When B2 TmTl(111) deposited on orthorhombic Ca₂Sn(100) is calculated with r²SCAN+rVV10 (remark: this method failed a lab check: work of separation), the interface separation energy is 1.64 J m⁻².

When Bi₂Ti₄O₁₁ (bismuth tetratitanate) in C2/m, no. 12 is calculated with DFT-r2SCAN, the principal component of the electric field gradient at the bismuth site is -56.6 ×10²¹ V/m², the asymmetry parameter of the electric field gradient at Bi is 0.53, the size of the Bi NMR quadrupolar coupling C_Q is 577 MHz and the frequency of the uppermost Bi NQR line is 94.0 MHz.

When P63/mmc Mg(0001) on Pnnm FeAs2(010) is calculated with r²SCAN+rVV10, the shortest distance across the interface is 2.56 Å and the dipole-induced potential shift at the interface is -1.13 eV.

We ran DFT-r2SCAN on La₂TiPt₃Si₄ in P-4m2, no. 115 and found that its formation energy per atom is -1.12 eV atom⁻¹.

We ran DFT-r2SCAN on alpha-cerium sesquisulfide (300 K) and found that its lattice thermal conductivity κ_L is 2.4 W/m·K, its κ_L (isotopically pure) is 2.4 W/m·K, its phonon thermal conductivity κ_ph in grains of size 100 nm is 1.8 W/m·K, its lattice thermal diffusivity α_L is 1.5 mm²/s, its ρc_v is 1.60 MJ/(m³ K) and its heat-capacity-weighted anharmonic phonon linewidth as a percentage of frequency is 2.0. As measured, Ce2S3 (phase not stated) has a thermal conductivity of 0.006 W/(cm K) (300 K, resolidified from melt).

When NbRuP in Pnma is calculated with r²SCAN + SOC (remark: The undoped crystal's own electrons and holes change the coefficient by 10 μV/K or more up to 10²¹ per cm³ at 300 K, up to 10²¹ at 600 K and up to 10²¹ at 900 K, and the second set's often at heavier doping and lower temperature too. Those values, of which some even have their sign reversed, hang on the overlap, and on giving electrons and holes the same relaxation time. r2SCAN can close a real gap. HSE06 gives these bands no gap), the undoped a-axis Seebeck coefficient at room temperature is -19 μV K⁻¹, the undoped a-axis Seebeck coefficient at 600 K is -32 μV K⁻¹, the undoped a-axis Seebeck coefficient at 900 K is -34 μV K⁻¹, the intrinsic Seebeck coefficient along the b axis at room temperature is 1 μV K⁻¹, the intrinsic Seebeck coefficient along the b axis at 600 K is -1 μV K⁻¹ and the intrinsic Seebeck coefficient along the b axis at 900 K is -6 μV K⁻¹.

We ran DFT-r2SCAN on K_{Cs} in CsF₂ in I4/mmm, no. 139 (with 12.5% potassium) and found that its unit-cell parameter a is 4.117 Å, its c-axis lattice parameter is 7.259 Å, its ⟨d⟩ from the doped site to its 2 NNs is 2.759 Å and its ΔV_atom/V_atom is -3.346 %.

When FeCoNi in I4mm, no. 107 is calculated with MACE-MPA-0 (machine-learned potential), the cell volume per atom is 11.3 Å³ per atom.

When Ti₂V₃C₄(001) surface in C2/m, no. 12 (12.7 Å thin film) is calculated with vdW-DF3-opt1, the DOS near E_F (about ±0.2 eV) is 0.624 states/eV per atom.

We ran DFT-r2SCAN on Pt4Ge2Bi3 in C2/m and found that its perceptual lightness L* is 82, its a* is 0.00, its CIELAB b* (+ yellow, − blue) is 2 and its chroma C* is 2.

We ran DFT-r2SCAN on CaNiIr₂Ga₄ in R-3m, no. 166 and found that its mean Bader effective charge Q_B of Ca is 1.40 e, its mean Bader effective charge Q_B of Ni is -0.06 e, its mean Bader effective charge Q_B of Ir is -1.38 e and its mean Bader effective charge Q_B of Ga is 0.35 e.

When the AlₓGa₁₋ₓAs (x = 0.0625)–InₓGa₁₋ₓAs (x = 0.0625) heterointerface, (001) orientation, at the in-plane lattice constant of GaAs is calculated with HSE06 + SOC, the conduction-band edge of In₀.₀₆₂₅Ga₀.₉₃₇₅As above that of Al₀.₀₆₂₅Ga₀.₉₃₇₅As is -0.112 eV, the valence-band edge of Al₀.₀₆₂₅Ga₀.₉₃₇₅As above that of In₀.₀₆₂₅Ga₀.₉₃₇₅As is -0.0699 eV, the calculated band gap of Al₀.₀₆₂₅Ga₀.₉₃₇₅As is 1.37 eV and the calculated band gap of In₀.₀₆₂₅Ga₀.₉₃₇₅As is 1.19 eV.